Calculated properties

Crystal & Space group & Functional & Result & lab value \\
\hline
monoclinic V$_4$W$_3$Cr$_2$ & C2/m, No. 12 & r²SCAN & convex hull distance ΔE$_{hull}$ 53 meV/atom; energy of cohesion 5.51 eV/atom; D(E$_F$) 0.73 per eV per atom; γ$_{bare}$ 15.48 mJ/(mol K²); volumetric mass density 11.61 g/cm3; spin-orbit-corrected formation energy per atom 0.004 eV/atom & - \\
monoclinic Nb$_2$PtS$_6$ & C2/m, No. 12 & r²SCAN+rVV10 & convex hull distance ΔE$_{hull}$ 1 meV/atom; energy of cohesion 5.22 eV/atom; D(E$_F$) 0.13 per eV per atom; γ$_{bare}$ 2.70 mJ/(mol K²); volumetric mass density 5.44 g/cm3; spin-orbit-corrected formation energy per atom -0.980 eV/atom & - \\
monoclinic Hf$_4$RhPd$_3$ & Pm, No. 6 & r²SCAN & convex hull distance ΔE$_{hull}$ 14 meV/atom; energy of cohesion 6.13 eV/atom; D(E$_F$) 0.69 per eV per atom; γ$_{bare}$ 13.04 mJ/(mol K²); volumetric mass density 12.9 g/cm3; spin-orbit-corrected formation energy per atom -0.739 eV/atom & - \\
CoGa5 & I4/mcm & r²SCAN & convex hull distance ΔE$_{hull}$ 17 meV/atom; energy of cohesion 3.26 eV/atom; D(E$_F$) 0.28 per eV per atom; γ$_{bare}$ 3.96 mJ/(mol K²); volumetric mass density 7.24 g/cm3 & - \\
rhombohedral Ti$_3$Ta$_3$Sn$_2$ & R32, No. 155 & r²SCAN & convex hull distance ΔE$_{hull}$ 64 meV/atom; energy of cohesion 5.75 eV/atom; D(E$_F$) 1.24 per eV per atom; γ$_{bare}$ 23.44 mJ/(mol K²); volumetric mass density 10.53 g/cm3; spin-orbit-corrected formation energy per atom -0.195 eV/atom & - \\
tetragonal SrLaSi$_4$ & I$\bar{4}$m2, No. 119 & r²SCAN & convex hull distance ΔE$_{hull}$ 0.0 meV/atom; energy of cohesion 4.64 eV/atom; D(E$_F$) 0.30 per eV per atom; γ$_{bare}$ 4.26 mJ/(mol K²); volumetric mass density 4.19 g/cm3 & - \\
tetragonal lutetium tetraboride (LuB4) & P4/mbm, No. 127 & r²SCAN & convex hull distance ΔE$_{hull}$ 0.0 meV/atom; energy of cohesion 6.42 eV/atom; D(E$_F$) 0.09 per eV per atom; γ$_{bare}$ 1.00 mJ/(mol K²); volumetric mass density 7.43 g/cm3 & density = 7.37 g/cm³ (X-ray lattice parameters) \\
cubic Ti$_2$MoAl & Fm$\bar{3}$m, No. 225 & r²SCAN & convex hull distance ΔE$_{hull}$ 7 meV/atom; energy of cohesion 5.00 eV/atom; D(E$_F$) 0.74 per eV per atom; γ$_{bare}$ 6.92 mJ/(mol K²); volumetric mass density 5.72 g/cm3 & - \\
hexagonal BaZn$_2$Ga$_3$ & P6/mmm, No. 191 & r²SCAN & convex hull distance ΔE$_{hull}$ 124 meV/atom; energy of cohesion 2.54 eV/atom; D(E$_F$) 0.36 per eV per atom; γ$_{bare}$ 5.04 mJ/(mol K²); volumetric mass density 6.40 g/cm3 & - \\
orthorhombic LaRh$_2$Ga$_3$ & Cmcm, No. 63 & r²SCAN & convex hull distance ΔE$_{hull}$ 12 meV/atom; energy of cohesion 4.72 eV/atom; D(E$_F$) 0.48 per eV per atom; γ$_{bare}$ 6.72 mJ/(mol K²); volumetric mass density 8.42 g/cm3 & - \\
monoclinic CrRu$_5$ & Cm, No. 8 & r²SCAN & convex hull distance ΔE$_{hull}$ 34 meV/atom; energy of cohesion 5.79 eV/atom; D(E$_F$) 0.79 per eV per atom; γ$_{bare}$ 11.16 mJ/(mol K²); volumetric mass density 11.52 g/cm3 & - \\
tetragonal Pd$_9$SnSb$_2$ & P4/mmm, No. 123 & r²SCAN & convex hull distance ΔE$_{hull}$ 48 meV/atom; energy of cohesion 4.17 eV/atom; D(E$_F$) 0.55 per eV per atom; γ$_{bare}$ 15.5 mJ/(mol K²); volumetric mass density 11.29 g/cm3; spin-orbit-corrected formation energy per atom -0.397 eV/atom & - \\